Formula	Symmetry	Method	Electronic mean free path ℓ at T = 300 K calculated with r²SCAN [nm]
Bi2 Pd1 Pt1	P-3m1	phonons alone in r²SCAN, at 300 K	8.4
S1 Sb1 Ti2	P63/mmc	phonons alone in r²SCAN, at 300 K	5.2
Ca1 Ga1 N1	P4/nmm	phonons alone in r²SCAN, at 300 K	17.9